- monoclinic Al12Gd12O35 [Pm, #6]: r²SCAN (remark: the magnetic order is undecided) magnetic moment per formula unit 0.00 μB
- trigonal Co3Fe2Hf [P-3m1, #164]: r²SCAN magnetic moment 10.52 μB/formula unit
- tetragonal GaZnAgTe3 [I-42d, #122]: r²SCAN+rVV10 total spin moment 0.00 μB/formula unit
- CuZn3Te4 [P-43m]: PBE total magnetic moment 0.00 μB/formula unit
- hexagonal AlCoLa3S7 [P6_3, #173]: r²SCAN net moment per formula unit 0.00 μB
- monoclinic In3TlLi6 [P2_1/m, #11]: r²SCAN total magnetic moment 0.00 μB per formula unit
- orthorhombic AgPd6Nb [Cmmm, #65]: r²SCAN total spin moment 0.00 μB per formula unit
- rhombohedral Bi3Y4Te [R-3m, #166]: r²SCAN+rVV10 magnetic moment 0.00 μB per formula unit
- cubic europium titanate: r²SCAN magnetic moment per formula unit 0.00 μB
- tetragonal AlMg2NaS4 [I-42m, #121]: r²SCAN magnetic moment 0.00 μB/formula unit
- monoclinic CoRb2Se2O6 [C2/m, #12]: PBE+U magnetic moment 0.00 μB per formula unit
- Al16Ti7TcO40 [Fmm2]: r²SCAN (remark: the magnetic order is undecided) total magnetic moment 3.00 μB/formula unit